Calculated properties

Compound; Symmetry; System; Theory; Remark; Result
monoclinic ZrO2; -; Ga-Si pair (Ga_Zr–Si_Zr); HSE06; "the host may rearrange around Ga_Zr–Si_Zr(+2); the host may rearrange around Ga_Zr(+1); a level of Ga_Zr–Si_Zr may be missing"; binding energy of the complex for (Ga_Zr-Si_Zr) (q = +2) from Ga_Zr (q = +1) + Si_Zr (q = +1) (positive = bound) 0.65 eV
B4 ZnO; -; F-F pair (F_O–F_O); HSE06; -; "binding energy of the complex for EF at the VBM (positive = bound) -0.49 eV; binding energy of the complex for EF at midgap (positive = bound) -0.49 eV; binding energy of the complex for EF at the CBM (positive = bound) -0.49 eV; binding energy of the complex for neutral pair from neutral constituents (positive = bound) -0.49 eV"
4H-SiC; -; N-O pair (N_i–O_i); HSE06; "N_i–O_i can rearrange into a lower defect; N_i can rearrange into a lower defect"; "binding energy of the complex for EF at the VBM (positive = bound) 2.06 eV; binding energy of the complex for EF at the CBM (positive = bound) 0.64 eV; binding energy of the complex for neutral pair from neutral constituents (positive = bound) 1.17 eV"
HfZrO4; Pc; Mg-Y pair (Mg_Hf–Y_Hf), chemically ordered alloy; r2SCAN; "Mg_Hf–Y_Hf can rearrange into a lower defect; the host may rearrange around Mg_Hf(0)"; binding energy of the complex for (Mg_Hf-Y_Hf) (q = -1) from Mg_Hf (q = 0) + Y_Hf (q = -1) (positive = bound) 0.90 eV
cubic Y2O3; Ia-3; Si on Y's site next to interstitial O; HSE06; the host may rearrange around Si_Y–O_i(0); binding energy of the complex for neutral pair from neutral constituents (positive = bound) 3.20 eV
monoclinic HfO2; -; In-Ti pair (In_Hf–Ti_Hf); HSE06; -; "binding energy of the complex for EF at midgap (positive = bound) 0.17 eV; binding energy of the complex for EF at the CBM (positive = bound) -0.33 eV; binding energy of the complex for neutral pair from neutral constituents (positive = bound) 0.19 eV"
cuprite Cu2O; -; Cl-Mg pair (Cl_O–Mg_Cu); HSE06; Cl_O–Mg_Cu can rearrange into a lower defect; binding energy of the complex for EF at the VBM (positive = bound) -0.19 eV
wurtzite GaN; P63mc; Cd-Be pair (Cd_Ga–Be_i); HSE06; -; "binding energy of the complex for EF at the VBM (positive = bound) 0.91 eV; binding energy of the complex for EF at midgap (positive = bound) 1.37 eV; binding energy of the complex for EF at the CBM (positive = bound) 1.37 eV; binding energy of the complex for neutral pair from neutral constituents (positive = bound) 4.10 eV"
beta-Ga2O3; C2/m; Be on Ga's site next to F on O's site; r2SCAN; -; "binding energy of the complex for (Be_Ga-F_O) (q = +1) from Be_Ga (q = 0) + F_O (q = +1) (positive = bound) 0.52 eV; binding energy of the complex for (Be_Ga-F_O) (q = 0) from Be_Ga (q = -1) + F_O (q = +1) (positive = bound) 1.10 eV"
InGaZnO4; P2/m; Hf-vacancy pair (Hf_In–V_In), chemically ordered alloy; HSE06; Hf_In–v_In can rearrange into a lower defect; "binding energy of the complex for (Hf_In-V_In) (q = -1) from Hf_In (q = +1) + V_In (q = -2) (positive = bound) 1.17 eV; binding energy of the complex for (Hf_In-V_In) (q = -2) from Hf_In (q = +1) + V_In (q = -3) (positive = bound) 1.38 eV"
A-type La2O3; -; Al-Zr pair (Al_La–Zr_La); r2SCAN; the host may rearrange around Al_La–Zr_La(+2); binding energy of the complex for (Al_La-Zr_La) (q = +2) from Al_La (q = +1) + Zr_La (q = +1) (positive = bound) 0.06 eV
diamond-cubic Ge; -; Sb–vacancy pair (Sb_Ge–V_Ge); HSE06; -; "binding energy of the complex for (Sb_Ge-V_Ge) (q = 0) from Sb_Ge (q = +1) + V_Ge (q = -1) (positive = bound) 1.05 eV; binding energy of the complex for (Sb_Ge-V_Ge) (q = -1) from Sb_Ge (q = +1) + V_Ge (q = -2) (positive = bound) 1.18 eV; binding energy of the complex for (Sb_Ge-V_Ge) (q = -2) from Sb_Ge (q = +1) + V_Ge (q = -3) (positive = bound) 1.41 eV; binding energy of the complex for (Sb_Ge-V_Ge) (q = -3) from Sb_Ge (q = +1) + V_Ge (q = -4) (positive = bound) 1.57 eV"
zinc-blende CdTe; F-43m; As-H pair (As_Te–H_i); r2SCAN; -; binding energy of the complex for (As_Te-H_i) (q = 0) from As_Te (q = -1) + H_i (q = +1) (positive = bound) 1.11 eV